First-principles data

- tetragonal Hf₂CaSrO₆ (P4/mmm): SevenNet-0+D3(BJ) (machine-learned potential) volume of the conventional unit cell (10 atoms) 138.0 Å³
- tetragonal Ag₂Mg₂Y (I4/mmm): r2SCAN meta-GGA unit cell volume (10 atoms) 221.5 Å³
- orthorhombic Pb₃Si (Pmma): BLYP volume of the unit cell 325.2 Å³, number of formula units Z 2
- hexagonal Co₅Ir (P6̄2m): DFT-LDA conventional cell volume 64.04 Å³, number of formula units Z 1